[r2SCAN meta-GGA] triclinic Mg₉S₈Cl₁₄ (P1̄): volume of the conventional unit cell (31 atoms) = 809.1 Å³
[r2SCAN meta-GGA] orthorhombic Sn₄PdCa (Cmmm): volume of the conventional unit cell (24 atoms) = 616.3 Å³
[DFT-LDA] trigonal Zr₃SnSTe₇ (P3m1): unit cell volume (12 atoms) = 332.7 Å³
[r2SCAN meta-GGA] trigonal Mg₄Sb₂O₉ (P3̄c1): volume of the unit cell = 323.1 Å³, number of atoms in the cell = 30
[DFT (PBE)] orthorhombic GeSiCSn (Pmm2): unit cell volume = 74.97 Å³, number of formula units Z = 1
[SG4] trigonal WHfSi₂C₄ (P3m1): volume of the conventional unit cell = 96.66 Å³, number of formula units Z = 1, volume per atom = 12.08 Å³
[DFT-LDA] orthorhombic AsNO (I2₁2₁2₁): volume of the unit cell = 175.0 Å³, number of atoms in the cell = 12
[r2SCAN meta-GGA] hexagonal K₂O (potassium monoxide) (P6̄2m): volume of the unit cell (9 atoms) = 175.3 Å³
[r2SCAN+rVV10] hexagonal BiTl₃ (P6₃/mmc): unit-cell volume (8 atoms) = 245.6 Å³
[r2SCAN+D3(BJ)] monoclinic NbSBr₂ (C2): cell volume (16 atoms) = 420.8 Å³
[r2SCAN meta-GGA] orthorhombic Ir₇Nb₅ (Pmm2): unit cell volume = 187.0 Å³, number of atoms in the cell = 12
[optB88-vdW] hexagonal Cu₂Ba (P6/mmm): volume of the unit cell (3 atoms) = 74.09 Å³, volume per atom = 24.70 Å³
[r2SCAN meta-GGA] tetragonal AlCd₂O₄ (I4/mmm): cell volume V (Z = 2) = 156.9 Å³, volume per atom = 11.21 Å³
[r2SCAN+rVV10] cubic OsTh₆Cl₁₅ (Im3̄m): cell volume (Z = 2) = 1405 Å³
[r2SCAN meta-GGA] monoclinic Pt₂Pd₂Ge (Pm): unit-cell volume (5 atoms) = 79.63 Å³, volume per atom = 15.93 Å³
[HSE06 hybrid DFT] trigonal TiCaTeO₆ (P312): unit cell volume (Z = 1) = 115.5 Å³, volume per atom = 12.83 Å³